Computed values

Na3VO4·3H2O (space group R3); r²SCAN shifted to the HSE06 gap; index of refraction at 589 nm for light polarized perpendicular to the c-axis: 1.69; index of refraction along c at a wavelength of 589 nm: 1.74
Cs3KCd2Cl8 (space group P-3m1); r²SCAN+rVV10 shifted to the HSE06 gap; index of refraction at 589 nm for light polarized perpendicular to the c-axis: 1.63; index of refraction along c at a wavelength of 589 nm: 1.68